crystal  space group  case  theory  remark  result  measured
Ba2CeAcSe4  P2/m  -  r2SCAN+rVV10  -  ħω_p 2.96 eV; RMS Fermi velocity 4.29 ×10⁵ m/s; product of electrical resistivity ρ and carrier mean free path λ 26.2 ×10⁻¹⁶ Ω m²; minimum plasma energy ħω_p 2.80 eV; ω$_p$,max 3.11 eV; product of bulk resistivity and mean free path (ρ$_{0λ}$) along the optimal axis 24.6 ×10⁻¹⁶ Ω m²  -
melt-quenched amorphous In$_{15}$Se$_{66}$S$_{19}$  -  -  r2SCAN+rVV10  a learned potential made the glass; its conductivities tend to be high  k$_{min}$(300 K) in the Cahill-Pohl model 0.29 W/m-K; Cahill–Pohl κ$_{min}$ in the high-temperature limit 0.29 W/m-K; compressional wave velocity 2.36 km s⁻¹; transverse sound velocity 1.26 km s⁻¹  -
Zn$_2$V$_3$O$_8$  C2/m  -  r2SCAN+U  -  antiferromagnetic ordering temperature 18 K; molecular-field ordering temperature 105 K; Weiss temperature θ$_W$ -25 K; spin-wave bandwidth 53 meV; maximum spin wave speed c$_{max}$ 7.0 km s⁻¹  -
CaMgSnO$_4$  Imma  at 600 K  r2SCAN meta-GGA  -  lattice heat conductivity 4.0 W/m-K; κ$_L$ (isotopically pure) 4.0 W/m-K; lattice thermal conductivity κ$_L$ for 100 nm grains 3.3 W/m-K; phonon thermal diffusivity D$_{ph}$ 1.3 mm²/s; isochoric heat capacity Cv 2.95 MJ/(m³ K); heat-capacity-weighted mean anharmonic linewidth relative to frequency (%) 4.6  -
LaRhZn$_{11}$  C2/m  -  r2SCAN meta-GGA  -  elastic constant C$_{44}$ 76.8 GPa; elastic constant C$_{55}$ 46.8 GPa; elastic constant C$_{66}$ 29.9 GPa; elastic constant C$_{15}$ -0.1 GPa; elastic constant C$_{25}$ -0.1 GPa; elastic constant C$_{35}$ 6.7 GPa  -
AgGaP$_2$S$_6$  C2  -  r2SCAN+rVV10 and r2SCAN  signs depend on the cell's orientation  piezoelectric coefficient d$_{14}$ -3.7 pC/N; piezoelectric coefficient d$_{16}$ -2.3 pC/N; piezoelectric coefficient d$_{21}$ -1.2 pC/N; piezoelectric coefficient d$_{22}$ 1.1 pC/N; piezoelectric coefficient d$_{23}$ 0.5 pC/N; piezoelectric coefficient d$_{25}$ 1.9 pC/N  -
GaCl$_4$  C2/m  -  r2SCAN+rVV10 shifted to the HSE06 gap  -  direct absorption edge (α = 1 μm⁻¹) 4.81 eV; calculated onset–gap separation (E$_{onset}$ − E$_{gap}$) 0.37 eV; direct absorption edge (α = 10 μm⁻¹) 5.73 eV; direct absorption coefficient at 589 nm 0.00 per μm; ideal solar cell efficiency for a 0.5 μm thick absorber with direct absorption only 0.0 %  -
SrScS$_2$F  P4/mmm  -  r2SCAN meta-GGA  -  average Sr Bader charge 1.60 e; average Sc Bader charge 2.00 e; average S Bader charge -1.39 e; average F Bader charge -0.82 e  -
SrYSi$_4$N$_7$  P6$_3$mc  -  r2SCAN meta-GGA  -  bulk modulus divided by modulus of rigidity 1.64; v$_l$ 8.95 km s⁻¹; shear-wave speed c$_s$ 5.18 km s⁻¹; average elastic wave velocity v$_m$ 5.75 km s⁻¹; Debye temperature θ$_D$ 752 K; minimum lattice contribution to the thermal conductivity 2.1 W/m-K  -
Hf3Te2  I4/mmm  +1.5% uniaxial strain along [100]  rVV10  without LO-TO splitting  ω$_{max}$(Γ) 164 1/cm  -
ScZr$_2$PdCu$_2$Al$_3$  Amm2  -  r2SCAN meta-GGA  metallic, and in good metals electrons carry most of the heat  electronic thermal conductivity from the Wiedemann–Franz law at 300 K 16 W/m-K; bulk modulus divided by modulus of rigidity 2.00; v$_l$ 5.98 km s⁻¹; shear-wave speed c$_s$ 3.28 km s⁻¹; average elastic wave velocity v$_m$ 3.65 km s⁻¹; Debye temperature θ$_D$ 424 K; minimum lattice contribution to the thermal conductivity 1.1 W/m-K  -
chalcopyrite silver aluminium selenide  I$\bar{4}$2d  -  r2SCAN meta-GGA  -  a-axis lattice constant 6.003 Å; length of lattice vector c 10.93 Å; theoretical density 4.938 g/cm^3; avg. NN distance r$_{NN}$ 2.464 Å; distance from silver to the closest atom in its first coordination shell 2.664 Å; longest Ag–neighbour distance in the first coordination sphere 2.664 Å  a = 5.96 Å (chalcopyrite, 300 K), density 5.07 g/cm³ (chalcopyrite, X-ray)
strontium aluminate (SrAl$_2$O$_4$)  Ama2  -  r2SCAN meta-GGA  -  mean Bader basin volume V$_{Bader}$ of Sr 18.2 Å3; mean Bader basin volume V$_{Bader}$ of Al 3.5 Å3; mean Bader basin volume V$_{Bader}$ of O 17.8 Å3  -
8H hexagonal perovskite LiBa$_4$Ta$_3$O$_{12}$  -  -  DFT-LDA  -  static dielectric constant κ 35.7  LiBa4Ta3O12 (8H): static permittivity 28 (polycrystal, 298 K)
lithium hafnate (Li$_2$HfO$_3$)  C2/c  N$_\text{O}$ defect, site 4c at 0.25 0.25 0, in the growth that favours it most  r2SCAN with HSE06 band edges  further charges may be stable  ΔH$_f$ (E$_F$ = E$_{VBM}$ + E$_g$/2) 1.33 eV  -
Y$_6$As$_5$Te  C2/m  -  r2SCAN+rVV10  -  cell volume per atom 25.1 A^3/atom  -
As$_2$SO$_6$  P2$_1$2$_1$2  V$_\text{As}$ defect  HSE06 hybrid DFT  further charges may be stable  (+/-) CTL above the VBM 1.27 eV; (+/-) CTL below the CBM 4.53 eV; (-/3-) CTL above the VBM 2.37 eV; (-/3-) CTL below the CBM 3.42 eV  -
Rb$_2$Mn$_3$Br$_8$  R$\bar{3}$m  -  r2SCAN+U+rVV10  -  in-plane (ab) hole effective mass 1.9 m0  -
Ba4Pt2Zn  Cm  -  r2SCAN meta-GGA  -  ħω_p 1.93 eV; RMS Fermi velocity 2.83 ×10⁵ m/s; product of electrical resistivity ρ and carrier mean free path λ 39.9 ×10⁻¹⁶ Ω m²; minimum plasma energy ħω_p 1.77 eV; ω$_p$,max 2.05 eV; product of bulk resistivity and mean free path (ρ$_{0λ}$) along the optimal axis 35.3 ×10⁻¹⁶ Ω m²  -
In$_7$P$_2$AsSb$_4$  R3m  -  PET-OMAD-S (machine-learned potential)  -  enthalpy of formation -0.09 eV atom⁻¹  -
Cr$_6$NiRh$_5$  Immm  -  r2SCAN meta-GGA  -  DOS(E$_F$) 1.04 per eV per atom  -
Al$_5$Ga$_3$N$_8$  C222  +0.75% uniaxial strain along [100]  HSE06 hybrid DFT  -  calculated minimum direct band gap 3.799 eV; strain-induced change in total energy 0.684 meV/atom; tension-positive uniaxial stress 3.670 GPa  -
Li$_2$TiV$_2$O$_6$  P$\bar{1}$  -  r2SCAN+U  -  m$_h$* (12° from a) 2.9 m0; hole mass 7° off [111] 9.3 m0; hole mass 8° off [1$\bar{1}$1] 50 m0  -
C$_{12}$H$_{24}$B$_2$F$_8$Na$_5$NdO$_{21}$  R32  -  HSE06 hybrid DFT  4f levels left out  calculated E$_{gap}$ 6.98 eV  -
YHf$_2$Al$_6$  P6/mmm  -  HISS  -  lowest optical phonon frequency at Γ (imaginary shown as negative) 94.79 1/cm  -
Rb2Ag2SrI6  C2/m  -  r2SCAN+rVV10  -  occupation n_4p per Rb atom 6.0; DOS-weighted average of E − E$_{VBM}$ over occupied Rb 4p states -10.33 eV; occupation n_4d per Ag atom 9.9; DOS-weighted average of E − E$_{VBM}$ over occupied Ag 4d states -2.93 eV; occupation n_5p per I atom 5.6; DOS-weighted average of E − E$_{VBM}$ over occupied I 5p states -1.51 eV  -
Ba$_2$AgBi  Fm$\bar{3}$m  -  HSE06 + SOC  -  S (undoped, τ ∝ 1/DOS, 300 K) -101 μV K⁻¹; S (undoped, τ ∝ 1/DOS, 600 K) -62 μV K⁻¹; S (undoped, τ ∝ 1/DOS, 900 K) -49 μV K⁻¹  -
CuBr(100) (F$\bar{4}$3m) grown on BeTe(100) (F$\bar{4}$3m), fit 2  -  -  r2SCAN+rVV10 with dielectric-dependent hybrid r2SCAN band edges  not checked against measurements  valence band offset E$_v$(CuBr) − E$_v$(BeTe) -0.27 eV; conduction band offset E$_c$(CuBr) − E$_c$(BeTe) -0.32 eV  -
TaPt$_2$Cu  I4/mmm  -  r2SCAN meta-GGA  -  total DOS at the Fermi energy calculated with SOC 0.25 per eV per atom; cohesive energy E$_c$ including the spin-orbit interaction 6.04 eV atom⁻¹  -
pseudo-orthorhombic CAS2  -  -  r2SCAN meta-GGA  -  static dielectric constant κ 6.0  CaAl2Si2O8 (anorthite, P-1): static permittivity 6.88
FePd4Au3  P4/mmm  -  r2SCAN meta-GGA  -  ρλ along the worst axis 18.9 ×10⁻¹⁶ Ω m²; charge-current spin polarization P$_j$ 57 %  -
K$_2$ZnPt$_2$O$_6$  C2/m  -  r2SCAN meta-GGA  -  ΔE$_{hull}$ 0.0 meV/atom; cohesive energy 4.10 eV atom⁻¹; theoretical density 6.87 g/cm^3; formation energy E$_f$ calculated with spin–orbit coupling (SOC) -1.243 eV atom⁻¹  -